Cs2PtGe3 (P-62m, No. 189)
functional: r2SCAN+rVV10
cell volume (Z = 1): 194.6 Å³
volume per atom: 32.44 Å³

La3AgSb2Te2 (Cc, No. 9)
functional: r2SCAN+rVV10
cell volume: 961.3 Å³
number of atoms in the cell: 32

SrV3NSe4 (P2/m, No. 10)
functional: r2SCAN meta-GGA
cell volume (18 atoms): 376.6 Å³
volume per atom: 20.92 Å³

BaHfGe2O7 (Imma, No. 74)
functional: SevenNet-l3i5+D3(BJ) (machine-learned potential)
cell volume: 521.5 Å³
number of formula units Z: 4

Al2AsSb (P4/mmm)
functional: r2SCAN meta-GGA
cell volume: 84.19 Å³
number of formula units Z: 1
volume per atom: 21.05 Å³

Rb2N2O3S3 (Pm)
functional: DFT (PBEsol)
cell volume (Z = 1): 217.9 Å³
volume per atom: 21.79 Å³

SnO2 (Pbca, No. 61)
functional: r2SCAN+SOC
cell volume: 303.0 Å³
number of formula units Z: 8

CsSrPt4Sn4 (P4/mmm, No. 123)
functional: r2SCAN+rVV10
cell volume (Z = 1): 261.5 Å³
volume per atom: 26.15 Å³

Sr2ZnMoO6 (I4/m, No. 87)
functional: r2SCAN+rVV10
cell volume (20 atoms): 245.6 Å³

CTe2 (Pbcn, No. 60)
functional: HSE06+D3
cell volume (Z = 4): 463.1 Å³
volume per atom: 38.59 Å³

WMoO5 (I4mm, No. 107)
functional: DFT (PBE)
cell volume: 250.4 Å³
number of formula units Z: 2

GdScO3 (Pnma)
functional: rev-vdW-DF2
cell volume: 250.6 Å³
number of atoms in the cell: 20

TaTi3 (I4/mmm, No. 139)
functional: rSCAN
cell volume: 139.7 Å³
number of atoms in the cell: 8

BaDy2Te4 (Pnma, No. 62)
functional: r2SCAN meta-GGA
cell volume: 1002 Å³
number of atoms in the cell: 28
volume per atom: 35.78 Å³

Ca2NiC4 (Ibam)
functional: r2SCAN meta-GGA
cell volume (Z = 4): 392.3 Å³

BaAg2SnS4 (I222, No. 23)
functional: DFT (PBEsol)
cell volume (16 atoms): 387.8 Å³

TiBN2 (C2)
functional: r2SCAN meta-GGA
cell volume (160 atoms): 1584 Å³

Zr4C3N (R-3m, No. 166)
functional: r2SCAN meta-GGA
cell volume (hexagonal axes): 308.4 Å³
number of atoms in the cell: 24

BaNb2O6 (C2/m, No. 12)
functional: MACE-MPA-0 (machine-learned potential)
cell volume (Z = 2): 294.6 Å³

TaSiCSn (Pmn2_1, No. 31)
functional: MACE-MPA-0 (machine-learned potential)
remark: doubtful: it relaxed to a cell whose proportions differ from the given one's by over 8%
cell volume: 125.3 Å³
number of atoms in the cell: 8

SrLa2CoO6 (P2/m, No. 10)
functional: r2SCAN+U
cell volume: 301.8 Å³
number of formula units Z: 2

Rb2ScAgF6 (R-3, No. 148)
functional: r2SCAN meta-GGA
cell volume (hexagonal axes, Z = 3): 512.4 Å³
volume per atom: 17.08 Å³

GdRu4B4 (P4_2/n, No. 86)
functional: PBE+U
cell volume: 225.0 Å³
number of atoms in the cell: 18

Nb12Sn3Bi (Fm-3, No. 202)
functional: r2SCAN meta-GGA
cell volume (64 atoms): 1204 Å³

SiGe5 (I-4m2)
functional: MACE-MPA-0 (machine-learned potential)
cell volume (Z = 2): 273.0 Å³

Ti3Ta5C4 (R3m, No. 160)
functional: r2SCAN meta-GGA
cell volume (hexagonal axes): 488.5 Å³
number of formula units Z: 3
volume per atom: 13.57 Å³

MgZnO2 (C222)
functional: PET-MAD-S 1.6 (machine-learned potential)
cell volume: 283.7 Å³
number of formula units Z: 6

B19 WIr (Pmma)
functional: HSE06 hybrid DFT
cell volume: 58.86 Å³
number of atoms in the cell: 4

Cu2HgSiS2Se2 (Fmm2, No. 42)
functional: DFT (PBEsol)
cell volume (Z = 4): 654.0 Å³

LaCuTe2 (Pmma, No. 51)
functional: MACE-MPA-0 (machine-learned potential)
cell volume: 267.0 Å³
number of atoms in the cell: 8

CuMn4O8 (R-3m)
functional: DFT (PBEsol)
cell volume (hexagonal axes, Z = 3): 410.7 Å³

Zr2CBr2 (R-3m, No. 166)
functional: rev-vdW-DF2
cell volume (hexagonal axes, 15 atoms): 300.5 Å³